First-principles data

According to r²SCAN, from the optical spectrum, tantalum trisulfide (TaS3) (P2_1/m) has a ħω_p (Drude) of 5.21 eV. At the r²SCAN+rVV10, from the optical spectrum level, Ti2VAu (P4_2/mmc) shows a ħω_p (Drude) of 2.89 eV.